First-principles data

| Compound | Symmetry | Case | Method | Result |
|---|---|---|---|---|
| LiO$_{4}$ScSi | Pnma, orthorhombic | at 300 kelvin | r2SCAN | lattice contribution to the thermal conductivity 4.8 W/(m K); lattice thermal conductivity without isotope scattering 4.9 W/(m K); lattice thermal conductivity at a grain size of 100 nm 3.7 W/(m K); lattice thermal diffusivity 1.8 mm²/s; constant-volume heat capacity 2.68 MJ/(m³ K) |
| BaSrMnO4 | I4mm | at 600 K | r²SCAN+U | κ$_{L}$,a 4.0 W/(m K); phonon thermal conductivity along b 4.0 W/(m K); phonon thermal conductivity parallel to c 2.0 W/(m K) |